Calculated properties

| compound | symmetry | case | method | result |
|---|---|---|---|---|
| Sn₅PoTe₄ | #160 | - | HSE06 | calculated smallest direct gap 0.27 eV |
| Tb₂NiAs₂ | #194 | - | r2SCAN | band center ε_4p − EF of occupied As states -3.14 eV |
| BaAu₂GeS₄ | #20 | (011) surface plane, AuS-terminated, with 3 S beneath, from the bulk band edges | r2SCAN | valence band maximum below the vacuum level 5.53 eV |
| SnGe13C2 | Cm | As substituting for Ge (site 1 of 13), 1 in 39 | PBEsol | ΔE_sub 0.61 eV |
| Cs2PoBr2Cl4 | I4/mmm | - | r²SCAN+rVV10 shifted to the HSE06 gap | real part of the refractive index at 589 nm with the electric field perpendicular to c 2.03; c-axis refractive index at 589 nm 2.19 |
| Y5AsTe5 | C2/m | - | r²SCAN+rVV10 | ε1 at 633 nm 6.4; imaginary part of the dielectric function at 633 nm 2.7 |
| Sc₂GaVO₆ | #146 | - | r²SCAN+U | stiffness coefficient c11 307 GPa; stiffness coefficient c12 202 GPa; stiffness coefficient c13 127 GPa; stiffness coefficient c33 274 GPa; stiffness coefficient c44 37.3 GPa; stiffness coefficient c14 12.8 GPa |
| NbHfTaC₃ | #44 | - | AM05 | electronic DOS in a window of about ±0.2 eV centered on the Fermi energy 0.290 states/eV per atom |